First-principles data

1. Ba3CoON2 (space group #123): r2SCAN mean net atomic charge of Ba from Bader analysis 1.41 e, mean net atomic charge of Co from Bader analysis 0.43 e, mean net atomic charge of O from Bader analysis -1.48 e, mean net atomic charge of N from Bader analysis -1.59 e
2. ordered Cd0.5Zn0.5Te(1 1 2) slab (space group #115), top layer Te, then CdZn, from the bulk band edges: HSE06 surface electron affinity 3.81 eV
3. Zn(N3)2 (zinc azide) (space group #14), P_N defect, 4e (0.41, 0.57, 0.82), μi from equilibrium with the host's decomposition phases: r2SCAN+rVV10 with HSE06 band edges ΔHf (EF = E_VBM + Eg/2) 3.86 eV
4. Cu2ReCl6 (space group #148): r2SCAN+rVV10 DOS effective mass md* of the conduction band 3.7 m_e, electron effective density of states (Nc) at room temperature 1.8e+20 cm⁻³, energy difference from the first conduction band to the next with the same spin 0.12 eV, hole effective mass mp* 4.0 m_e, effective hole mass for density of states calculations 4.9 m_e, valence-band effective DOS at room temperature 2.7e+20 cm⁻³